Calculated properties

tetragonal distrontium rhodate (Sr2RhO4) in I4/mmm, no. 139, (1 0 1) facet, top layer a half layer of O, then Sr by r²SCAN => O surface-atom displacement along the outward normal, referenced to the slab center -0.04 Å
tetragonal C4H6AgN3 in I-42d, no. 122, (1 1 0) facet, top layer H, then H, a half layer of C, H, N, C, H, CN, a half layer of C, NH, AgH and H by r2SCAN+rVV10 => H surface-atom displacement along the outward normal, referenced to the slab center 0.03 Å
sulvanite copper niobium sulfide, (1 0 0) facet, top layer a half layer of Cu, then 2 S by r²SCAN => Cu surface-atom displacement along the outward normal, referenced to the slab center -0.28 Å
tetragonal Sc3RuZn2 in P4/mmm, no. 123, (1 0 0) facet, top layer a half layer of Sc, then RuZn2 by r²SCAN => Sc surface-atom displacement along the outward normal, referenced to the slab center -0.16 Å
ZrPdSi in Pnma, (001) surface, ending in Pd over Si by r²SCAN => Pd surface-atom displacement along the outward normal, referenced to the slab center -0.21 Å
orthorhombic Ge2ON2 in Cmc2_1, no. 36, (1 0 0) facet, top layer a half layer of O, then Ge by r²SCAN => O surface-atom displacement along the outward normal, referenced to the slab center 0.11 Å
tetragonal Pd21Ge8 in I4_1/a, no. 88, (1 0 1) facet, top layer Pd, then Pd3Ge by r²SCAN => Pd surface-atom displacement along the outward normal, referenced to the slab center -0.35 Å
tetragonal LaPdIn5 in P4/mmm, no. 123, (0 0 1) facet, top layer a half layer of Pd, then 2 In by r²SCAN => Pd surface-atom displacement along the outward normal, referenced to the slab center -0.77 Å
cubic LaPd3S4 in Pm-3n, no. 223, (2 1 1) facet, top layer a half layer of S, then Pd by r²SCAN => S surface-atom displacement along the outward normal, referenced to the slab center -0.18 Å
Cr3Al4 in I4/mmm, (101) surface, ending in Al over Cr and Al by r²SCAN => Al surface-atom displacement along the outward normal, referenced to the slab center 0.08 Å
Ag3AsO4 in P-43n, (100) surface, ending in half a plane of Ag over 2 O by r²SCAN => Ag surface-atom displacement along the outward normal, referenced to the slab center -0.58 Å
Al12Si in Im-3, (310) surface, ending in Al over 2 Al, Al and 2 Al by r²SCAN => Al surface-atom displacement along the outward normal, referenced to the slab center -0.24 Å